Within r2SCAN+rVV10, Sn3AsSe2 (I4/mmm) is found to have an energy above the convex hull of 52 meV/atom, a cohesive energy of the solid of 3.44 eV atom⁻¹, a density of states at the Fermi energy of 0.30 per eV per atom, a band-structure Sommerfeld coefficient γ_band of 4.20 mJ/(mol K²), a mass density of 6.36 g/cm^3 and an energy of formation including the spin-orbit interaction of -0.290 eV atom⁻¹.
Within DFT (r2SCAN), Ni₄ScSi₄Zr₂ (Immm, #71) is found to have an energy above the convex hull of 11 meV/atom, a cohesive energy of the solid of 5.68 eV atom⁻¹, a density of states at the Fermi energy of 0.57 per eV per atom, a band-structure Sommerfeld coefficient γ_band of 14.6 mJ/(mol K²) and a mass density of 6.11 g/cm^3.
Within DFT (r2SCAN), Cu₃LiMnS₄ (P4̄3m, #215) is found to have an energy above the convex hull of 33 meV/atom, a cohesive energy of the solid of 3.79 eV atom⁻¹, a density of states at the Fermi energy of 0.43 per eV per atom, a band-structure Sommerfeld coefficient γ_band of 9.09 mJ/(mol K²) and a mass density of 3.95 g/cm^3.
AlAu₆Sn (C2/m, #12) was studied in DFT (r2SCAN), where its energy above the convex hull equals 59 meV/atom, its cohesive energy of the solid equals 3.53 eV atom⁻¹, its density of states at the Fermi energy equals 0.26 per eV per atom, its band-structure Sommerfeld coefficient γ_band equals 4.96 mJ/(mol K²), its mass density equals 14.8 g/cm^3 and its energy of formation including the spin-orbit interaction equals -0.107 eV atom⁻¹.